Calculated properties

Crystal, Symmetry, Functional, ΔE(VB1–VB2) [eV]
CoAsS, Pca21, DFT-r2SCAN, 0.12
ordered Cs2.5Li0.5As, P63/mmc, r²SCAN+rVV10, 0.00
C9H12N4O, P21, r²SCAN+rVV10, 0.00
HfTiO4, I-4m2, DFT-r2SCAN, 0.48
ThCrBaN4, P21/m, DFT-r2SCAN, 0.00
AgAs2, P21/c, DFT-r2SCAN, 0.79
Sr4Ba2N3I3, P-3m1, r²SCAN+rVV10, 0.00
TmTl2CsCl6, R3, r²SCAN+rVV10, 0.17
C17H23Cl2N3O2Zn, P1, r²SCAN+rVV10, 0.10
Al2Ca5As6, Pbam, DFT-r2SCAN, 0.00
Bi3Ba4KO, I4/mcm, r²SCAN+rVV10, 0.10
Mo4Pr2O15, P-1, DFT-r2SCAN, 0.00
CsSiTe3, Cc, r²SCAN+rVV10, 0.00
AlCdAsSe, R3m, r²SCAN+rVV10, 0.00
PdAgF3, P21/m, DFT-r2SCAN, 0.22
P4O6S4, I-4c2, r²SCAN+rVV10, 0.00